Computed values

* LiGdRhSb [F-43m, cubic]: r2SCAN + spin-orbit coupling Rh orbital magnetic moment (spin quantization axis along [1 −1 1]) 0.008 Bohr magnetons, Rh orbital magnetic moment (spin quantization axis along [110]) 0.003 Bohr magnetons
* Ti2CrCu [P4/mmm]: r2SCAN + spin-orbit coupling Ti orbital moment for magnetization along the c axis -0.002 Bohr magnetons, orbital magnetic moment of titanium with spins along the a axis -0.002 Bohr magnetons
* Mn₂TiGe [Fm-3m, cubic]: r2SCAN + spin-orbit coupling orbital magnetic moment of manganese with spins along the a axis 0.009 Bohr magnetons, orbital magnetic moment of titanium with spins along the a axis -0.013 Bohr magnetons
* CsMnHP₃O₁₀ [C2, monoclinic]: r2SCAN + spin-orbit coupling mL(Mn) with the spin axis along [0.21 0 1] -0.029 Bohr magnetons
* Fe₃Pt [I4/mmm, tetragonal]: r2SCAN + spin-orbit coupling Pt orbital moment for magnetization along the c axis 0.092 Bohr magnetons, orbital magnetic moment of platinum with spins along the a axis 0.106 Bohr magnetons
* TiAu₂ [I4/mmm, tetragonal]: r2SCAN + spin-orbit coupling orbital magnetic moment of gold with spins along the a axis 0.005 Bohr magnetons
* Co₂HfAl [Fm-3m, cubic]: r2SCAN + spin-orbit coupling Co orbital moment for magnetization along the c axis 0.049 Bohr magnetons, orbital magnetic moment of cobalt with spins along the a axis 0.045 Bohr magnetons
* TiNiPd₆ [P4/mmm, tetragonal]: r2SCAN + spin-orbit coupling Ni orbital moment for magnetization along the c axis 0.082 Bohr magnetons, orbital magnetic moment of nickel with spins along the a axis 0.096 Bohr magnetons
* ThCr2Si2-type KNi2Se2 [I4/mmm]: r2SCAN + spin-orbit coupling Ni orbital moment for magnetization along the c axis 0.088 Bohr magnetons, Se orbital moment for magnetization along the c axis -0.003 Bohr magnetons, orbital magnetic moment of nickel with spins along the a axis 0.052 Bohr magnetons
* NiPdCu₂ [Pmmn, orthorhombic]: r2SCAN + spin-orbit coupling orbital magnetic moment of nickel with spins along the a axis 0.061 Bohr magnetons, orbital magnetic moment of palladium with spins along the a axis 0.003 Bohr magnetons
* Cr₂MnFe [Pmmm, orthorhombic]: r2SCAN + spin-orbit coupling Fe orbital moment for magnetization along the c axis -0.024 Bohr magnetons, orbital magnetic moment of iron with spins along the a axis -0.020 Bohr magnetons
* TiCr₂Mn [F-43m, cubic]: r2SCAN + spin-orbit coupling orbital magnetic moment of titanium with spins along the a axis -0.010 Bohr magnetons, orbital magnetic moment of manganese with spins along the a axis 0.008 Bohr magnetons
* MnHf₃Se₈ [R-3m, rhombohedral]: r2SCAN + spin-orbit coupling orbital magnetic moment of manganese with spins along the a axis 0.027 Bohr magnetons
* Co₂VGa [P4/mmm, tetragonal]: r2SCAN + spin-orbit coupling Co orbital moment for magnetization along the c axis 0.031 Bohr magnetons, V orbital moment for magnetization along the c axis 0.004 Bohr magnetons, orbital magnetic moment of vanadium with spins along the a axis 0.007 Bohr magnetons
* TiFe₂Pd₆ [Fmmm, orthorhombic]: r2SCAN + spin-orbit coupling Ti orbital magnetic moment (spin quantization axis along b) -0.007 Bohr magnetons, Ti orbital moment for magnetization along the c axis -0.001 Bohr magnetons
* Fe₂NiSi [I4/mmm, tetragonal]: r2SCAN + spin-orbit coupling Ni orbital moment for magnetization along the c axis 0.016 Bohr magnetons, orbital magnetic moment of nickel with spins along the a axis 0.022 Bohr magnetons
* Mg₂Co₃Cu [R-3m, rhombohedral]: r2SCAN + spin-orbit coupling Co orbital moment for magnetization along the c axis 0.084 Bohr magnetons, orbital magnetic moment of cobalt with spins along the a axis 0.074 Bohr magnetons
* Y₂CoNiC [P4/mmm, tetragonal]: r2SCAN + spin-orbit coupling Co orbital moment for magnetization along the c axis 0.041 Bohr magnetons
* TaVRuAl [F-43m, cubic]: r2SCAN + spin-orbit coupling orbital magnetic moment of tantalum with spins along the a axis 0.019 Bohr magnetons, orbital magnetic moment of vanadium with spins along the a axis -0.050 Bohr magnetons, orbital magnetic moment of ruthenium with spins along the a axis 0.004 Bohr magnetons
* CrIrPd₂ [P4/mmm, tetragonal]: r2SCAN + spin-orbit coupling Cr orbital moment for magnetization along the c axis 0.061 Bohr magnetons
* Rb2Co2RhS4 [Fmmm]: r2SCAN + spin-orbit coupling orbital magnetic moment of cobalt with spins along the a axis 0.027 Bohr magnetons, orbital magnetic moment of rhodium with spins along the a axis 0.001 Bohr magnetons, orbital magnetic moment of sulfur with spins along the a axis 0.002 Bohr magnetons, Co orbital magnetic moment (spin quantization axis along b) 0.016 Bohr magnetons, Rh orbital magnetic moment (spin quantization axis along b) 0.008 Bohr magnetons, S orbital magnetic moment (spin quantization axis along b) 0.002 Bohr magnetons